Formula & Symmetry & System & Functional & Remark & Result \\
\hline
GaGeTe3 & Cmc21 & - & r2SCAN+rVV10 & - & nearest-neighbour Ga–Te distance 2.60 angstrom; nearest-neighbour Ge–Te distance 2.83 angstrom \\
monoclinic Au$_3$AlRh$_2$S$_6$ & C2/m & - & PBEsol & - & K$_0$ 108 GPa \\
monoclinic TiTa$_2$Nb$_6$ & C2/m & (001) surface, 10.0 Å slab & PBEsol & - & specific surface energy 2.78 J m⁻² \\
monoclinic Ag$_4$TiTeS$_3$ & Cm & - & PBEsol & doubtful & conduction-band effective mass 1.06 m_e \\
tetragonal garnet calcium metagermanate & - & - & r2SCAN & - & elastic stiffness constant C$_{11}$ 229 GPa; elastic stiffness constant C$_{12}$ 80.8 GPa; elastic stiffness constant C$_{13}$ 75.5 GPa; elastic stiffness constant C$_{33}$ 237 GPa; elastic stiffness constant C$_{44}$ 59.5 GPa; elastic stiffness constant C$_{66}$ 67.6 GPa \\
tetragonal Cu$_2$MgGeTe$_4$ & I$\bar{4}$2m & nitrogen-on-tellurium substitution, defect formation energy minimized over growth conditions & r2SCAN+rVV10 with HSE06 band edges & - & formation energy ΔE$_f$ with the Fermi level at the center of the bandgap 2.42 eV \\
orthorhombic Sr$_2$Ti$_2$O$_5$ & Cmmm & - & r2SCAN+U & - & D(E$_F$) 0.013 per eV per atom \\
tetragonal BaPt$_2$B$_2$C & I4/mmm & - & PET-OMat-S (machine-learned potential) & without LO-TO splitting & maximum zone-center phonon frequency (no LO-TO splitting) 1233 1/cm \\
cubic NbS (niobium monosulfide) & Pm$\bar{3}$m & - & HSE06 & - & minimum optical phonon frequency ω$_{min}$ at the Γ point (imaginary modes negative) -77.02 1/cm \\
Ti5MoC6 & C2/m & - & r2SCAN & - & bulk resistivity times mean free path along the axis where the product is largest 15.5 ×10⁻¹⁶ Ω m² \\
monoclinic Mg$_2$CdTe$_3$ & Cc & lithium-on-cadmium substitution & r2SCAN+rVV10 with HSE06 band edges & further charges may be stable & emission bandwidth at 300 K for electron capture by a center of charge 0 0.35 eV \\
Ba3Mg & P4/mmm & - & r2SCAN & - & ħω_p 2.58 eV; rms Fermi velocity ⟨v_F²⟩^(1/2) 3.82 ×10⁵ m/s; product of electrical resistivity ρ and carrier mean free path λ 29.4 ×10⁻¹⁶ Ω m²; minimum unscreened plasma frequency 2.11 eV; maximum Drude plasma frequency 2.78 eV; ρ$_{0λ}$ along the best axis 25.8 ×10⁻¹⁶ Ω m² \\
orthorhombic Sc$_{12}$Cu$_5$In & Immm & - & r2SCAN & - & heat of formation -0.23 eV atom⁻¹ \\
orthorhombic Zr$_2$TiNiIr$_2$Al$_3$ & Amm2 & - & r2SCAN & - & Zr-site V$_{zz}$ 6.49 ×10²¹ V/m²; EFG asymmetry (Zr) 0.31; absolute value of eQV_zz/h at the zirconium nucleus 27.6 MHz; highest-frequency Zr NQR line 8.13 MHz; Ti-site V$_{zz}$ 3.68 ×10²¹ V/m²; EFG asymmetry (Ti) 0.22 \\
trigonal SnVCl$_6$ & P$\bar{3}$1c & - & r2SCAN+U+rVV10 & - & Cl-site V$_{zz}$ 15.1 ×10²¹ V/m²; EFG asymmetry (Cl) 0.73; absolute value of eQV_zz/h at the chlorine nucleus 29.8 MHz; highest-frequency Cl NQR line 16.2 MHz \\
orthorhombic Hf$_2$NbFe & Cmcm & - & r2SCAN & - & mean atomic volume 18.3 Å³ per atom \\